Simulation summary

Q: What does r²SCAN+rVV10, from the Fermi surface give for BaCaAs (space group I4/mmm, no. 139)?
A: The mean plasma frequency is 1.48 eV.

Task: estimate the HSE result for B3 beryllium selenide (pressure: 20 GPa).
Answer: calculated smallest direct gap 6.002 eV
Measurements on BeSe (zincblende, F-43m) at ambient pressure find a smallest direct gap of 5.5 eV (direct gap at zone centre).